Computed values

At the r2SCAN+rVV10 level, α-SrUO4 (01-12) covered by trigonal Nd2O2Se (0001) shows a work of separation of 1.73 J/m², a shortest distance across of 2.36 Å and an interface dipole of -0.151 eV.
At the r2SCAN+rVV10 level, rhombohedral Al2O3 (01-12) covered by hexagonal AlN (11-20), coincidence cell 2 shows a work of separation of 3.71 J/m², a shortest distance across of 1.80 Å and an interface dipole of -0.197 eV.
According to r2SCAN+rVV10, tetragonal V5Si3 (100) covered by body-centered tetragonal In (001) has a work of separation of 2.88 J/m², a shortest distance across of 2.73 Å and a contact potential of 0.360 eV.
According to r2SCAN+rVV10, the Al2O3 (11−20) (corundum type)/RuAl (110) interface (remark: this method failed a lab check: a work of adhesion's change between two substrates) has a work of separation of 1.46 J/m², a work of adhesion (at most twice the metal's surface energy) of 1.46 J/m² and a contact angle of 117 degrees.
At the r2SCAN+rVV10 level, rhombohedral Sb2Te3 (0001) covered by tetragonal Ta2Ni (110) (remark: this method failed a lab check: work of separation) shows a work of separation of 2.83 J/m².
According to r2SCAN+rVV10, Fm-3m Cs2ZrCl6(110) on F-43m ZnS(110) has a work of separation of 0.299 J/m², a shortest distance across of 2.56 Å and an interface dipole of -0.942 eV.
According to r2SCAN+rVV10, rhombohedral GeSb2Te4 (0001) covered by cubic Cs2PbCl6 (111) has a work of separation of 0.228 J/m², a shortest distance across of 3.74 Å and an interface dipole of 0.758 eV.
At the r2SCAN+rVV10 level, Pd(111) on C-ended W2C(110) (ζ-Fe2N structure) shows a work of separation of 3.62 J/m², a work of adhesion (at most twice the metal's surface energy) of 3.62 J/m² and a spacing of 1.81 Å.
According to r2SCAN+rVV10, tetragonal Sr2TiO4 (001) covered by orthorhombic Sr2Nb2O7 (010) has a work of separation of 1.07 J/m², a shortest distance across of 2.47 Å and an interface dipole of 1.14 eV.
According to r2SCAN+rVV10, Cmcm V2B3(010) on Pnma LaYO3(100) (remark: this method failed a lab check: work of separation) has a work of separation of 2.06 J/m².
At the r2SCAN+rVV10 level, cubic SiGe (110) covered by spinel Mg2GeO4 (110) shows a work of separation of 2.38 J/m², a shortest distance across of 1.67 Å and an interface dipole of -0.846 eV.
At the r2SCAN+rVV10 level, cubic Sc3InN (110) covered by cubic TbHg (110) shows a work of separation of 2.04 J/m², a shortest distance across of 2.37 Å and a contact potential of 0.834 eV.
At the r2SCAN+rVV10 level, tetragonal InGaSb2 (100) [zincblende (110)] covered by tetragonal V3B2 (100) (remark: this method failed a lab check: work of separation) shows a work of separation of 2.38 J/m².
At the r2SCAN+rVV10 level, cubic LiBr (100) covered by orthorhombic Ag3Sn (001) (remark: this method failed a lab check: work of separation) shows a work of separation of 0.313 J/m².
At the r2SCAN+rVV10 level, ε-ZnO2H2 (001) covered by tetragonal Ta5Si3 (110) (remark: this method failed a lab check: work of separation) shows a work of separation of 2.37 J/m².
According to r2SCAN+rVV10, tetragonal AuI (001) covered by tetragonal ZnF2 (100) has a work of separation of 0.169 J/m², a shortest distance across of 3.17 Å and an interface dipole of 0.127 eV.
According to r2SCAN+rVV10, the β-YF3-structured YF3 (111)/Ti (0001) interface (remark: this method failed a lab check: a work of adhesion's change between two substrates) has a work of separation of 1.28 J/m², a work of adhesion (at most twice the metal's surface energy) of 1.28 J/m² and a contact angle of 118 degrees.
At the r2SCAN+rVV10 level, C2/m Ta2Te3(20-1) on Fm-3m NaBr(110) (remark: this method failed a lab check: work of separation) shows a work of separation of 0.215 J/m².
According to r2SCAN+rVV10, tetragonal CuGaSe2 (101) covered by orthorhombic BeSiN2 (010) has a work of separation of 1.03 J/m², a shortest distance across of 1.90 Å and an interface dipole of 0.377 eV.
According to r2SCAN+rVV10, I4/mmm In(101) on F-43m BAs(111)A, fit 2 (remark: this method failed a lab check: work of separation) has a work of separation of 1.96 J/m².
At the r2SCAN+rVV10 level, hexagonal MoSe2 (0001) covered by hexagonal BN (0001), coincidence cell 2 shows a work of separation of 0.353 J/m², a shortest distance across of 3.47 Å and an interface dipole of -0.198 eV.
At the r2SCAN+rVV10 level, orthorhombic CaNb2O4 (100) covered by cubic NiAl (110) (remark: this method failed a lab check: work of separation) shows a work of separation of 1.55 J/m².
According to r2SCAN+rVV10, perovskite LaLuO3 (100) covered by bcc Ta (110) (remark: this method failed a lab check: work of separation) has a work of separation of 2.09 J/m².
At the r2SCAN+rVV10 level, tetragonal YSi2 (001) covered by tetragonal TiAl (001) shows a work of separation of 4.79 J/m², a shortest distance across of 2.58 Å and a contact potential of 0.24 eV.